compound; space group; theory; remark; result
Hf2SnSe6; No. 71; SevenNet-0 (machine-learned potential); doubtful: it relaxed to a cell whose proportions differ from the given one's by over 8%; "unit-cell volume 437.1 Å³; number of formula units Z 2; volume per atom 24.28 Å³"
Ti3Ir2Ga3; No. 189; PBEsol; -; "unit-cell volume 123.7 Å³; number of formula units Z 1"